Computed values

orthorhombic Ti2NiO5 (space group Cmcm, orthorhombic) | r2SCAN+U | ΔE_hull 34 meV/atom | mass density 4.29 g/cm³
rhombohedral TiIn2ZnO6 (space group R3, rhombohedral) | r²SCAN | ΔE_hull 49 meV/atom | E_coh per atom 5.01 eV/atom | mass density 6.30 g/cm³
SnP2O6 (space group P21/c) | r2SCAN+rVV10 | ΔE_hull 21 meV/atom | E_coh per atom 5.23 eV/atom | mass density 3.55 g/cm³ | formation energy E_f calculated with spin–orbit coupling (SOC) -2.149 eV/atom; vs observed: SnP2O6 (amorphous): density = 3.38 g/cm³ (296 K)
C3H4KN9O3 (space group P-1) | r2SCAN+rVV10 | ΔE_hull 457 meV/atom | E_coh per atom 4.40 eV/atom | mass density 1.93 g/cm³
orthorhombic TaTlS3 (space group Pnma, orthorhombic) | r²SCAN | ΔE_hull 0.0 meV/atom | E_coh per atom 4.74 eV/atom | mass density 6.73 g/cm³ | formation energy E_f calculated with spin–orbit coupling (SOC) -0.925 eV/atom
monoclinic VNbAcO6 (space group C2, monoclinic) | r2SCAN+U | ΔE_hull 41 meV/atom | mass density 6.17 g/cm³ | formation energy E_f calculated with spin–orbit coupling (SOC) -3.150 eV/atom
triclinic lanthanum disilicate (La2Si2O7) (space group P1, triclinic) | r²SCAN | ΔE_hull 18 meV/atom | E_coh per atom 6.84 eV/atom | mass density 5.03 g/cm³; vs observed: La2Si2O7 (monoclinic, P21/c): density = 4.85 g/cm³
BiCdVO5 (space group Pna21) | r²SCAN | ΔE_hull 0.0 meV/atom | E_coh per atom 4.72 eV/atom | mass density 6.54 g/cm³ | formation energy E_f calculated with spin–orbit coupling (SOC) -1.881 eV/atom
tetragonal ULiN2 (space group I41/amd, tetragonal) | r²SCAN | ΔE_hull 0.0 meV/atom | E_coh per atom 5.58 eV/atom | mass density 8.49 g/cm³ | formation energy E_f calculated with spin–orbit coupling (SOC) -1.462 eV/atom
triclinic C7H7N3OS (space group P-1, triclinic) | r2SCAN+rVV10 | ΔE_hull 211 meV/atom | E_coh per atom 4.89 eV/atom | mass density 1.58 g/cm³
MgHg3Te4 (space group P-43m) | r2SCAN+rVV10 | ΔE_hull 13 meV/atom | E_coh per atom 2.12 eV/atom | mass density 6.86 g/cm³ | formation energy E_f calculated with spin–orbit coupling (SOC) -0.375 eV/atom
trigonal Ca3TeS2 (space group P-3m1, trigonal) | r2SCAN+rVV10 | ΔE_hull 46 meV/atom | E_coh per atom 4.80 eV/atom | mass density 3.37 g/cm³ | formation energy E_f calculated with spin–orbit coupling (SOC) -2.250 eV/atom
tetragonal GaSr2O3Br (space group P4/nmm, tetragonal) | r2SCAN+rVV10 | ΔE_hull 0.0 meV/atom | E_coh per atom 5.12 eV/atom | mass density 5.35 g/cm³
orthorhombic In2CsCl3 (space group Pmc21, orthorhombic) | r2SCAN+rVV10 | ΔE_hull 92 meV/atom | E_coh per atom 3.09 eV/atom | mass density 3.98 g/cm³
monoclinic CuAgSrSe2 (space group C2/m, monoclinic) | r²SCAN | ΔE_hull 94 meV/atom | E_coh per atom 3.67 eV/atom | mass density 6.09 g/cm³
K2Sc2PuS6 (space group C2/m) | r2SCAN+rVV10 | ΔE_hull 20 meV/atom | E_coh per atom 4.93 eV/atom | mass density 3.57 g/cm³ | formation energy E_f calculated with spin–orbit coupling (SOC) -1.988 eV/atom